According to r²SCAN, Al on Zr's site next to N on O's site in monoclinic ZrO2 (P21/c) (remark: Al_Zr–N_O(+4) has rearranged away from the named sites) has a binding energy (positive = bound) for (Al_Zr–N_O)^4+ formed from Al_Zr^0 + N_O^4+ of 2.89 eV.
According to HSE06, the O_i–P_Si pair in β-Si3N4 (P6_3/m) (remark: the host may rearrange around O_i(-2)) has a binding energy (positive = bound) for EF at midgap of 1.90 eV.
According to HSE06, the V_Hf–W_Hf pair in baddeleyite-type HfO2 (remark: W_Hf–v_Hf(+2) can rearrange into a lower defect; the host may rearrange around W_Hf–v_Hf(+2); a lower state of W_Hf–v_Hf(+2) may be missing; W_Hf–v_Hf can rearrange into a lower defect; v_Hf(+1) can rearrange into a lower defect; the host may rearrange around v_Hf(+1); a lower state of v_Hf(+1) may be missing) has a binding energy (positive = bound) for Fermi level at the host's own trapped hole's level of -0.81 eV.
At the HSE06 level, the P_N–Mg_Ga pair in hexagonal GaN (remark: Mg_Ga–P_N can rearrange into a lower defect) shows a binding energy (positive = bound) for (Mg_Ga–P_N)^0 formed from Mg_Ga^- + P_N^+ of 0.65 eV and a binding energy (positive = bound) for (Mg_Ga–P_N)^- formed from Mg_Ga^- + P_N^0 of -0.26 eV.
At the r²SCAN level, the Ti_Al–Si_Al pair in sapphire (Al2O3) (remark: some electrons of Si_Al(-2) may be the host's own) shows a binding energy (positive = bound) for (Si_Al–Ti_Al)^3- formed from Si_Al^2- + Ti_Al^- of 0.05 eV.
At the r²SCAN level, Al on Si's site next to a vacancy of Si in 4H-SiC (P63mc) (remark: Al_Si–v_Si can rearrange into a lower defect; v_Si can rearrange into a lower defect) shows a binding energy (positive = bound) for (Al_Si–V_Si)^2- formed from Al_Si^- + V_Si^- of -0.54 eV and a binding energy (positive = bound) for (Al_Si–V_Si)^3- formed from Al_Si^- + V_Si^2- of -0.83 eV.
According to r²SCAN, the H_i–V_Al pair in 2H-AlN (remark: v_Al can rearrange into a lower defect) has a binding energy (positive = bound) for (V_Al–H_i)^+ formed from V_Al^0 + H_i^+ of 2.43 eV, a binding energy (positive = bound) for (V_Al–H_i)^0 formed from V_Al^- + H_i^+ of 3.53 eV, a binding energy (positive = bound) for (V_Al–H_i)^- formed from V_Al^2- + H_i^+ of 4.09 eV and a binding energy (positive = bound) for (V_Al–H_i)^2- formed from V_Al^3- + H_i^+ of 4.61 eV.
At the HSE06 level, the H_i–V_Hf pair in Hf1 O4 Zr1 (Pc) (an ordered alloy) (remark: v_Hf can rearrange into a lower defect) shows a binding energy (positive = bound) for EF at midgap of 2.26 eV.
At the PBE0 level, F on O's site next to O on N's site in Si2N2O (Cmc21) shows a binding energy (positive = bound) for (F_O–O_N)^2+ formed from F_O^+ + O_N^+ of -0.60 eV, a binding energy (positive = bound) for (F_O–O_N)^0 formed from F_O^- + O_N^+ of 1.99 eV and a binding energy (positive = bound) for (F_O–O_N)^2- formed from F_O^- + O_N^- of 0.41 eV.
At the HSE06 level, the W_In–Mg_Zn pair in Ga1 In1 O4 Zn1 (P2/m) (an ordered alloy) (remark: Mg_Zn–W_In(+3) may not be converged; W_In(+3) may not be converged) shows a binding energy (positive = bound) for (Mg_Zn–W_In)^3+ formed from Mg_Zn^0 + W_In^3+ of 0.03 eV.
At the PBE0 level, the Zr_Ga–Ge_Ga pair in beta-Ga2O3 (C2/m) shows a binding energy (positive = bound) for (Ge_Ga–Zr_Ga)^2+ formed from Ge_Ga^+ + Zr_Ga^+ of -0.32 eV.
According to PBE0, N on O's site next to N on O's site in rutile GeO2 (P42/mnm) (remark: the host may rearrange around N_O–N_O(+4); the host may rearrange around N_O(+4)) has a binding energy (positive = bound) for (N_O–N_O)^4+ formed from N_O^0 + N_O^4+ of 3.03 eV.
According to PBE0, C on Si's site next to C on Si's site in α-quartz SiO2 (P3221) (remark: the host may rearrange around C_Si–C_Si(-2); some electrons of C_Si–C_Si(-2) may be the host's own; some electrons of C_Si(-2) may be the host's own; the host may rearrange around C_Si(-2)) has a binding energy (positive = bound) for (C_Si–C_Si)^2- formed from C_Si^2- + C_Si^0 of 1.62 eV.
At the PBE0 level, Si on La's site next to a vacancy of La in hexagonal La2O3 (P-3m1) (remark: the host may rearrange around Si_La–v_La(+1); Si_La–v_La can rearrange into a lower defect; the host may rearrange around v_La(0)) shows a binding energy (positive = bound) for (Si_La–V_La)^+ formed from Si_La^+ + V_La^0 of 0.66 eV.
According to HSE06, the Mg_B–Mg_B pair in B1 N1 (F-43m) has a binding energy (positive = bound) for (Mg_B–Mg_B)^0 formed from Mg_B^0 + Mg_B^0 of 0.42 eV, a binding energy (positive = bound) for (Mg_B–Mg_B)^- formed from Mg_B^- + Mg_B^0 of 0.46 eV and a binding energy (positive = bound) for (Mg_B–Mg_B)^2- formed from Mg_B^- + Mg_B^- of -0.82 eV.
According to r²SCAN, the H_i–Ge_In pair in bixbyite In2O3 (Ia-3) has a binding energy (positive = bound) for (Ge_In–H_i)^2+ formed from Ge_In^+ + H_i^+ of -0.18 eV.
According to PBE0, the S_O–N_O pair in wurtzite ZnO (P6_3mc) (remark: N_O–S_O can rearrange into a lower defect; the host may rearrange around N_O(+3)) has a binding energy (positive = bound) for (N_O–S_O)^3+ formed from N_O^3+ + S_O^0 of 0.70 eV.
According to HSE06, C on Si's site next to P on Ge's site in zinc-blende SiGe (F-43m) (an ordered alloy) (remark: C_Si–P_Ge(-1) can rearrange into a lower defect; C_Si(0) can rearrange into a lower defect) has a binding energy (positive = bound) for EF at the CBM of 0.16 eV.